Within r2SCAN, ordered Ta2.5Nb0.5Ir2PtAl2Sb (C222) is found to have a magnetization M of 0.00 μB per atom.
Sr3Ga2Al4 (C2/m) was studied in r2SCAN, where its 44 component of the elastic stiffness tensor in Voigt notation equals 41.2 GPa, its 55 component of the elastic stiffness tensor in Voigt notation equals 22.2 GPa, its 66 component of the elastic stiffness tensor in Voigt notation equals 42.9 GPa, its 15 component of the elastic stiffness tensor in Voigt notation equals 3.2 GPa, its 25 component of the elastic stiffness tensor in Voigt notation equals -4.3 GPa and its 35 component of the elastic stiffness tensor in Voigt notation equals -12.0 GPa.
Mg3Al2N4 (C2/c) was studied in r2SCAN, where its phonon free energy Fph(50 K) equals 81 meV atom⁻¹, its phonon free energy Fph(100 K) equals 81 meV atom⁻¹, its phonon free energy Fph(200 K) equals 76 meV atom⁻¹, its phonon free energy Fph(298 K) equals 65 meV atom⁻¹, its phonon free energy Fph(600 K) equals -2 meV atom⁻¹ and its phonon free energy Fph(1000 K) equals -144 meV atom⁻¹.
Within r2SCAN, a (110)-oriented surface of La3BiO7 (Cmcm) (outermost layer half a layer of La2Bi2, subsurface 3 O) is found to have a surface energy per unit area of 1.12 J m-2.